## SrLaSn in P63/mmc
r²SCAN results
volume of the conventional unit cell (Z = 2): 202.1 Å³

## Sc$_3$As$_2$S in P-3m1
r²SCAN results
volume of the conventional unit cell (Z = 1): 117.6 Å³
volume per atom: 19.60 Å³